Crystal, Symmetry, Method, Remark, Result
Cu2MgIn2S5, Cm, r²SCAN, -, unit-cell volume 430.4 Å³; number of atoms in the cell 20
tetragonal CoFeZr4, "I422, no. 97", EAM (force field), doubtful: it relaxed to a cell whose proportions differ from the given one's by over 8%, unit cell volume (12 atoms) 217.2 Å³
Co4Cu3, I4/mmm, MACE-MPA-0 (machine-learned potential), -, unit cell volume 159.4 Å³; number of formula units Z 2; volume per atom 11.39 Å³
ZnSiO3, R3c, PBEsol, -, "unit cell volume (hexagonal axes, 30 atoms) 253.2 Å³"